monoclinic Ba₂PrRuO₆ (C2/m, no. 12) by r2SCAN → hole mass (normal to the bc plane) 2.5 m_e, hole mass (along c) 5.1 m_e, hole mass (along b) 5.1 m_e
triclinic MgV₂O₂(PO₄)₂ (P1, no. 1) by r2SCAN+U → hole mass (along b) 2.4 m_e, hole mass (at 11° from the normal to the bc plane) 38 m_e